Calculated properties

Formula & Space group & Case & Theory & Remark & Result \\
\hline
iridium vanadium sulfide IrV$_{2}$S$_{6}$ & P-1 & - & r²SCAN+rVV10 & - & G 25.7 GPa; modulus of elasticity 64.6 GPa; Poisson ratio (ν) 0.26; density 4.89 g/cc; bulk modulus −V(∂P/∂V) 34.8 GPa; universal anisotropy 5.9 \\
Fe1 H1 O2 & P1 & neutral missing oxygen atom (VO) (site 4 of 4), supercell size: 32 atoms & r²SCAN+rVV10 & - & total magnetic moment per cell 0.000 μB; maximum local spin moment 3.950 μB \\
As2 K1 Mg3 P1 Zn1 & Pmm2 & - & r2SCAN meta-GGA & - & E$_{form}$ -0.70 eV atom⁻¹ \\
Zr in place of Ni at the interface of NiSi2(111) on Si(111), type A & - & 0.49×10¹⁴ per cm² & r2SCAN meta-GGA & another sort of site lies lower; an idealized interface; this method failed its lab check & interface segregation energy with respect to a bulk-like site in NiSi$_{2}$ -1.11 eV; ΔΦ$_{Bn}$ (doped − undoped) -0.12 eV \\
Ta5Cu4Si4 & I4/m & - & r2SCAN meta-GGA & - & average QTAIM charge of Ta 0.95 e; average QTAIM charge of Cu -0.28 e; average QTAIM charge of Si -0.91 e \\
chalcopyrite ZnGeP$_{2}$ & I-42d & - & r2SCAN meta-GGA & - & lowest ω$_{opt}$(Γ) (< 0 if imaginary) 101.6 cm^-1 \\
gold tin antimonide Au$_{2}$SnSb & R-3m & - & BEEF-vdW & - & lowest ω$_{opt}$(Γ) (< 0 if imaginary) 70.50 cm^-1 \\
SrLa2Ni4Ga2 & C2/m & - & r2SCAN meta-GGA & - & absorptive part of the interband relative permittivity at 3 eV 12; absorptive part of the interband relative permittivity at 5 eV 5.6 \\
strontium calcium platinum oxide Sr$_{3}$CaPtO$_{6}$ & R-3c & - & r2SCAN meta-GGA & - & volume per atom 14.3 Å3/atom \\
ordered Ba$_{0.5}$Sr$_{0.5}$PdBN & P4/nmm & - & r2SCAN meta-GGA & - & volume per atom 15.7 Å3/atom \\
Li8Nb2O9 & P-1 & interstitial H, in the growth that favours it most & r²SCAN with HSE06 band edges & - & formation energy (E$_{F}$ = E$_{g}$/2) 0.48 eV \\
Fddd BaAu2P4(001) on R3m InSe(0001) & - & - & r²SCAN+rVV10 & - & minimum interfacial distance 3.30 angstrom \\
ZrVW$_{2}$ intermetallic & P4/mmm & - & SevenNet-l3i5 (machine-learned potential) & doubtful: it relaxed to a cell whose proportions differ from the given one's by over 8% & C44 48.86 GPa; Poisson's ratio from the Hill-averaged bulk and shear moduli 0.404; longitudinal sound velocity v$_{l}$ (polycrystalline) 4.465 km s⁻¹; v$_{t}$ (polycrystal) 1.793 km s⁻¹; Θ$_{D}$ (elastic) 232.5 K \\
SrRhPtGe2 & P4/nmm & - & r2SCAN meta-GGA & - & average QTAIM charge of Sr 1.42 e; average QTAIM charge of Rh -0.60 e; average QTAIM charge of Pt -1.25 e; average QTAIM charge of Ge 0.22 e \\
O11 Se2 V2 & C2/c & - & HSE06 hybrid DFT & - & optical permittivity ε$_{opt}$ 3.73; refractive index n 1.93; optical birefringence 0.254; reflectivity below the band gap 0.101; optical polarizability 22.3 Å³ per formula unit \\
VCoGe & F-43m & - & WC & - & K$_{0}$ 198 GPa \\
strontium magnesium fluoride SrMg$_{2}$F$_{6}$ & P-31m & - & Boltzmann equation in r²SCAN & - & ratio of coherence conductivity κ$_{c}$ to total lattice thermal conductivity κ$_{L}$ at 300 K (BTE with the r2SCAN functional) 7.00 %; max/min LTC anisotropy at 300 K (DFT-r2SCAN + BTE) 1.37; lattice contribution to the thermal conductivity along the least conducting axis at 300 K, calculated by solving the BTE with the r²SCAN functional 4.34 W/mK; average phonon broadening relative to mode frequency at 300 K from the BTE with the r2SCAN functional 2.30 %; average lattice thermal conductivity at 300 K (r2SCAN) 5.4 W/mK \\
C4 N1 O3 Ti8 & R-3m & neutral missing titanium atom (VTi) (next to 3 C, 1 N and 2 O), supercell size: 32 atoms & OFR2 & - & N(E) within ~0.4 eV of E$_{F}$ 0.346 states/eV per atom \\
Sr$_{5}$In intermetallic & Pnma & - & r2SCAN meta-GGA & - & G 9 GPa; modulus of elasticity 21 GPa \\
Zn3BeTe4 & P-43m & - & r²SCAN+rVV10 & - & volume per atom 26.6 Å3/atom \\
yttrium tin sulfide Y$_{3}$SnS$_{2}$ & P-3m1 & - & r2SCAN meta-GGA & - & absorptive part of the interband relative permittivity at 0.5 eV 54; absorptive part of the interband relative permittivity at 0.75 eV 35; absorptive part of the interband relative permittivity at 1 eV 30; absorptive part of the interband relative permittivity at 1.25 eV 17; absorptive part of the interband relative permittivity at 1.5 eV 12; absorptive part of the interband relative permittivity at 2 eV 7.0 \\
HfMo$_{2}$Mn intermetallic & P4mm & - & r2SCAN meta-GGA & - & volume per atom 16.7 Å3/atom \\
CaNi2Zn5 & Immm & - & r2SCAN meta-GGA & - & EFG tensor eigenvalue V$_{zz}$ for Ca 3.14 ×10²¹ V/m²; electric field gradient asymmetry η at the calcium nucleus 0.27; absolute value of the nuclear quadrupole coupling constant of calcium 3.09 MHz; highest zero-field quadrupole resonance frequency of the Ca nuclei 0.658 MHz \\
Pd$_{2}$Cu$_{2}$Zn$_{3}$ intermetallic & C2/m & - & r2SCAN meta-GGA & - & 450 nm reflectance 55 %; 550 nm reflectance 69 %; 633 nm reflectance 76 %; 650 nm reflectance 76 % \\
Pb4Zr3TiO12 & Cm & - & r2SCAN meta-GGA & - & C44 60.4 GPa; C55 68.5 GPa; C66 36.1 GPa; C15 8.1 GPa; C25 10.7 GPa; C35 21.4 GPa \\
ordered Hf$_{0.5}$Zr$_{0.5}$O$_{2}$ & Pmn2$_{1}$ & - & MACE-MPA-0 (machine-learned potential) & - & volume per atom 10.4 Å3/atom \\
gold aluminum telluride AuAlTe$_{2}$ & P4$_{2}$/m & iodine dopant on a tellurium site (ITe), under the most favorable growth conditions for the defect & r²SCAN+rVV10 with HSE06 band edges & - & ΔE$_{f}$(q = +1) with the Fermi energy at the VBM 0.08 eV; ΔE$_{f}$(q = 0) with the Fermi energy at the VBM 1.64 eV; ΔE$_{f}$(q = -1) with the Fermi energy at the VBM 2.88 eV \\
Ca3Cu2Ge4 & C2/m & - & r2SCAN meta-GGA & metallic, and in good metals electrons carry most of the heat & bulk modulus divided by modulus of rigidity 1.59; P-wave velocity V$_{P}$ 4.95 km s⁻¹; transverse elastic wave velocity v$_{t}$ 2.90 km s⁻¹; mean acoustic wave velocity 3.21 km s⁻¹; Debye temperature θ$_{D}$ 351 K; glass limit of κ$_{lat}$ 0.81 W/mK \\
Ag1 Ga1 S1 Te1 & I2$_{1}$2$_{1}$2$_{1}$ & - & r²SCAN+SOC & - & electron effective mass 0.13 m_e \\
Ag6HgF12 & R-3 & - & r2SCAN meta-GGA & - & Drude plasma energy ħΩ_p 0.77 eV; √⟨v_F²⟩ 0.93 ×10⁵ m/s; resistivity–mean free path product (ρλ) 86.6 ×10⁻¹⁶ Ω m²; ω$_{p}$,min 0.70 eV; maximum plasma frequency 0.89 eV; resistivity–mean free path product along the best axis 66.6 ×10⁻¹⁶ Ω m² \\
NbMo4Si & Amm2 & +2% uniaxial strain along [001] & r2SCAN meta-GGA & - & lowest ω$_{opt}$(Γ) (< 0 if imaginary) 101.8 cm^-1 \\
Li2 Se4 Si1 Zn1 & Pmn2$_{1}$ & - & HSE06 hybrid DFT & - & calculated minimum direct band gap 3.02 eV; calculated SOC-corrected band gap 2.96 eV \\